DFT results

| Compound | Symmetry | Functional | Remark | Result |
|---|---|---|---|---|
| orthorhombic TiPt2O6 | No. 62 | r²SCAN+U | - | crystal density 8.49 g/cc; decomposition energy ΔEd (compound minus competing phases) 64 meV/atom |
| orthorhombic Si2ZrTiO8 | No. 44 | HSE06 | - | crystal density 4.645 g/cc; avg. NN distance rNN 1.793 Å; unit cell dimension a 6.182 Å; unit cell dimension b 6.382 Å; unit cell dimension c 5.858 Å; mean distance d_avg of the 6 nearest atoms from the Si site 1.825 Å |
| melt-quenched amorphous Te-Ag-Sb-Ge (25 at.% Ag, 14 at.% Sb and 9 at.% Ge, balance Te) | - | r²SCAN+rVV10 | a learned potential made the glass | volumetric mass density 6.56 g/cc |
| triclinic MoIn31Se40S8 | No. 1 | r²SCAN+rVV10 | - | crystal density 5.86 g/cc; decomposition energy ΔEd (compound minus competing phases) 79 meV/atom; energy of cohesion 3.38 eV/atom; density of states at the Fermi level 0.00 per eV per atom |